Simulation summary

Q: What does r2SCAN+rVV10 give for Li2ScInBr6 in P21, no. 4?
A: The cell volume V (Z = 2) is 550.2 Å³.

Task: estimate the rVV10 result for BiSbSe3 in C2/m, no. 12.
Answer: cell volume V (20 atoms) 584.9 Å³

Q: What does vdW-DF-cx give for LiSmS2 in P63mc, no. 186?
A: The conventional cell volume is 168.4 Å³ and the number of formula units Z is 2.

Task: estimate the SevenNet-l3i5 (machine-learned potential) result for LuAl3O6 in R3, no. 146.
Answer: cell volume (hexagonal axes, Z = 3) 292.2 Å³